Computed values

formula & space group & functional & result \\
\hline
Cu6In & Fm-3m & r2SCAN & conventional cell volume (Z = 4) 398.4 Å³; volume per atom 14.23 Å³ \\
InB4P4Sb & I-4 & PBEsol & cell volume 296.0 Å³; number of atoms in the cell 20 \\
BaZnOS & P63mc & SCAN+rVV10 & cell volume (8 atoms) 168.9 Å³ \\
SbF3 & R-3 & r²SCAN+rVV10 & unit cell volume (hexagonal axes) 481.4 Å³; number of atoms in the cell 24; volume per atom 20.06 Å³ \\
zinc-blende ZnS & - & Stillinger-Weber (force field) & cell volume 158.0 Å³; number of atoms in the cell 8 \\
Sr4SeTe3 & Cmmm & PET-OMat-S (machine-learned potential) & unit cell volume (16 atoms) 581.0 Å³; volume per atom 36.31 Å³ \\
sphalerite-type CdSe & - & SCAN & unit cell volume 230.1 Å³; number of atoms in the cell 8; volume per atom 28.76 Å³ \\
Ca3SeSi3 & Cmmm & TM & volume of the unit cell (Z = 2) 429.7 Å³ \\
LaCuOSe & P4/nmm & PBE0 & volume of the unit cell 145.8 Å³; number of formula units Z 2 \\
In4AlSb3As2 & Imm2 & PBEsol & unit cell volume (20 atoms) 616.8 Å³ \\
LuCoPb & P63/mmc & PBEsol & volume of the unit cell (6 atoms) 114.5 Å³; volume per atom 19.08 Å³ \\
BaRuIrAs2 & I-4m2 & r2SCAN & unit cell volume (10 atoms) 215.7 Å³ \\
YLuAu6 & Pmm2 & r²SCAN+SOC & volume of the unit cell 153.8 Å³; number of formula units Z 1; volume per atom 19.23 Å³ \\
HfNbSi2CGe3 & Cm & r2SCAN & unit cell volume 271.2 Å³; number of atoms in the cell 16 \\
Sb4Se3 & Pnma & HSE06+D3(BJ) & cell volume (Z = 4) 812.0 Å³ \\
D023 TiAl3 & - & r2SCAN & unit cell volume 248.7 Å³; number of atoms in the cell 16; volume per atom 15.55 Å³ \\
CsMgAgO2 & Cmme & optPBE-vdW & unit cell volume (20 atoms) 398.8 Å³ \\
Mg6SnO8 & Fm-3m & r2SCAN & cell volume (60 atoms) 622.2 Å³ \\
MoCrC2 & P-3m1 & PBEsol & cell volume V (Z = 1) 37.00 Å³; volume per atom 9.249 Å³ \\
HfCrSi & Pnma & r2SCAN & volume of the conventional unit cell (12 atoms) 190.0 Å³ \\
CsLuTe2 & P63/mmc & r2SCAN & unit cell volume (8 atoms) 308.6 Å³ \\
Nb2W3C2N3 & P-6m2 & PBE & cell volume V (Z = 1) 107.3 Å³ \\
La4CuN & Pmmn & r2SCAN & unit cell volume (Z = 2) 356.6 Å³ \\
CsSc4Ru2Te & P4/nmm & PBE & unit cell volume 477.1 Å³; number of formula units Z 2 \\
Ag3AuZn2O8 & P-1 & MACE-MPA-0 (machine-learned potential) & conventional cell volume 172.8 Å³; number of atoms in the cell 14 \\
L11 PtPd & R-3m & MACE-MPA-0 (machine-learned potential) & volume of the conventional unit cell (hexagonal axes, 6 atoms) 92.71 Å³ \\
KAlSTe & Pmm2 & r2SCAN & unit cell volume (Z = 1) 128.6 Å³; volume per atom 32.16 Å³ \\
WMoO6 & P4cc & r2SCAN & volume of the unit cell 217.0 Å³; number of formula units Z 2 \\
Sc2GeS4 & C2/m & HSE06 & volume of the conventional unit cell (Z = 2) 303.7 Å³ \\
W2Cu5Pt7Pd2 & I-42m & EAM (force field) & cell volume 449.9 Å³; number of atoms in the cell 32 \\
Lu2ScTaO7 & Ama2 & PBEsol & volume of the unit cell (44 atoms) 535.8 Å³ \\
Sr4Al2InPbBi8 & Pmm2 & PBEsol & unit cell volume (Z = 1) 469.3 Å³ \\